1. tetragonal FeCo4 [I4/m]: r2SCAN unit cell volume 110.1 Å³, number of atoms in the cell 10
2. Sr3Cr(BO3)3 [R-3]: r²SCAN+U unit cell volume (hexagonal axes, 96 atoms) 1117 Å³
3. CsAgAsCl6 [C2]: HSE03 unit cell volume 625.6 Å³, number of atoms in the cell 18
4. trigonal La3Te2S [P-3m1]: PBEsol unit cell volume 178.2 Å³, number of atoms in the cell 6